r2SCAN+rVV10 gives Fm-3m Pt(111) on P6/mmm CoSn(20-21) a W_sep of 3.70 J/m^2, a shortest interfacial contact distance of 2.50 Å and a work function of Pt minus that of CoSn of 1.02 eV.

r²SCAN gives CoAlB₃O₇(OH) (Fmm2, #42) an atomic volume of 7 Å3/atom.

r²SCAN gives the (001) surface plane of Ta (Im-3m, #229) (14.8 Å thick film) a surface formation energy of 2.7 J/m^2. Measurements on Ta (bcc, Im-3m) find a mean surface energy of 2.8 J/m².

HSE predicts that Ag₇Pb (Fm-3m, #225) has a compression modulus of 76 GPa.

HSE predicts that B₂Te₃O₁₂ (R-3m, #166) has a computed band gap of 3.0 eV.

r2SCAN+U gives the (001) surface plane of Cs₂Ni(NO₃)₄ (P-1, #2) (O-terminated, with O and CsN beneath) a direction-averaged surface stress (tensile positive) of 0.0 N/m.

r²SCAN gives Na₅Pr₄Ge₄O₁₆F (I-4, #82) a main component Vzz of the EFG tensor at Ge of 3.54 ×10²¹ V/m², an EFG asymmetry (Ge) of 0.26, an abs(CQ) for Ge of 16.8 MHz, a Ge NQR frequency ν_NQR (highest line) of 2.78 MHz, a main component Vzz of the EFG tensor at F of -3.78 ×10²¹ V/m² and an EFG asymmetry (F) of 0.00.

HSE predicts that the (100) surface plane of AgSO₄ (I-4, #82) (8.8 Å thick film) has a computed band gap of 0.0 eV.

HSE06 with spin–orbit coupling gives holes in PtHg₄ (Im-3m, #229) a Seebeck coefficient S at T = 600 K and doping concentration 1e+18 cm⁻³ of 33 μV/K, a Seebeck coefficient S at T = 600 K and doping concentration 1e+19 cm⁻³ of 33 μV/K, a Seebeck coefficient S at T = 600 K and doping concentration 1e+20 cm⁻³ of 32 μV/K and a Seebeck coefficient S at T = 600 K and doping concentration 1e+21 cm⁻³ of 26 μV/K.

r2SCAN+rVV10 predicts that InOCl (Pmmn, #59) has a shear modulus of 24.4 GPa, an E of 60.3 GPa, a Poisson's ratio ν of 0.23, a crystal density of 4.75 g/cc, a bulk modulus of 25.4 GPa and a universal anisotropy of 3.6. In experiments on it, the density is 4.64 g/cm³.

r2SCAN with HSE06 band edges predicts that the V_S defect in NaErS₂ (R-3m, #166) (remark: further charges may be stable) has a N_unpaired (q = +2) of 0.00, a N_unpaired (q = +1) of 1 and a N_unpaired (q = 0) of 0.00.

r²SCAN predicts that La₂NHTe (I-4m2, #119) (T = 300 K) has a cubic force at classical thermal amplitudes (% of harmonic) of 16, a four-phonon percentage of the total scattering rate of heat-carrying phonons of 9 and a tunnelling contribution as a percentage of thermal conductivity of 1.

SevenNet-0 (machine-learned potential) predicts that Fe3Pb (P63/mmc) has an atomic volume of 14 Å3/atom.

r²SCAN gives BaRhO3 (P63/mmc) a worst-axis resistivity scaling figure of merit ρ0 × λ of 114 ×10⁻¹⁶ Ω m² and a transport spin polarisation of -24 %.

r²SCAN gives MoNiAs (Pnma) a partial DOS of Mo 4d states at EF per eV and Mo atom of 0.98, a partial DOS of Ni 3d states at EF per eV and Ni atom of 0.37, a partial DOS of As 4s states at EF per eV and As atom of 0.018 and a partial DOS of As 4p states at EF per eV and As atom of 0.095.

r²SCAN gives CuAgSb (I4/mmm) a reflectance at 450 nm of 53 %, a reflectance at 550 nm of 53 %, a reflectance at 633 nm of 56 % and a reflectance at 650 nm of 56 %.